First-principles data

HSE06 gives Zn2AlO2N [Cmc21] a calculated band gap of 3.31 eV. r²SCAN+rVV10 shifted to the HSE06 gap gives Cs2Mg2SnTe4 [C2/m] a calculated offset of the absorption onset above the band gap of 0.61 eV, a direct absorption edge (α = 10 μm⁻¹) of 2.87 eV, a linear absorption coefficient (direct transitions, 589 nm) of 0.097 per μm and a theoretical maximum power conversion efficiency of a 0.5 μm thick solar cell from direct absorption of 11.7 %. r2SCAN gives ScGa2AlN4 [R-3m] an electron effective mass m* of 0.58 mₑ. r²SCAN+rVV10 with HSE06 band edges gives a lithium atom occupying a strontium lattice site in Sr4SeS3 [C2/m] (Wyckoff 4i, x = 0.37, y = 0, z = 0.13, growth conditions giving the defect its lowest formation energy) (remark: further charges may be stable) a defect formation energy with E_F halfway between the VBM and CBM of 0.52 eV. r²SCAN+rVV10 with HSE06 band edges gives an iron atom occupying a magnesium lattice site in MgHgCd2Se4 [I-42m] a (+/0) donor level above the valence band of 0.96 eV and a (+/0) donor level below the conduction band of 0.65 eV. r2SCAN predicts that CaNi2Si (0001) [P6_3/mmc] (Ca-terminated, with Ni beneath and, on the other side, Ni-terminated, with Si beneath) has an average surface energy of the two slab faces of 1.20 J m⁻² and a half the trace of the mean surface stress tensor (tensile positive) of 0.5 N/m. r2SCAN gives Ag2SiAs2 [I-42d] an E_above_hull of 56 meV/atom, a cohesive energy per atom of 3.24 eV atom⁻¹ and a density of 6.35 g cm⁻³. r²SCAN+rVV10 gives Pd(100)/Ba3In2O6(001) a minimum interfacial distance of 2.19 Å and an interface dipole of 2.26 eV. r²SCAN + SOC predicts that hole transport in Mg3PN [P4/mbm] has a (S²σ/τ)_max at T = 300 K of 6.5 ×10¹⁰ W/(m K² s), a (S²σ/τ)_max at T = 600 K of 19 ×10¹⁰ W/(m K² s) and a (S²σ/τ)_max at T = 900 K of 45 ×10¹⁰ W/(m K² s). r²SCAN+rVV10 predicts that In2AmTe4 [Cccm] has a V_zz(In) of -4.27 ×10²¹ V/m², a η_Q(In) of 0.73, an absolute value of eQV_zz/h at the indium nucleus of 79.8 MHz and a highest-frequency In NQR line of 12.7 MHz. HSE06 + SOC predicts that hole transport in BaSr3Bi2O [I4mm] has a (S²σ/τ)_max at T = 300 K of 5.0 ×10¹⁰ W/(m K² s), a (S²σ/τ)_max at T = 600 K of 9.6 ×10¹⁰ W/(m K² s) and a (S²σ/τ)_max at T = 900 K of 14 ×10¹⁰ W/(m K² s). r2SCAN gives SrGaPuO5 [C2/c] a volume per atom of 15.1 Å3/atom.